First-principles data

At the DFT-r2SCAN level, Sc3RhIn3Si2 (space group P-62m) shows a cell volume V of 174.1 Å³ and a number of atoms in the cell of 9.
According to PET-MAD-S 1.6 (machine-learned potential), orthorhombic CaO3Ti has a cell volume V of 222.6 Å³ and a number of atoms in the cell of 20.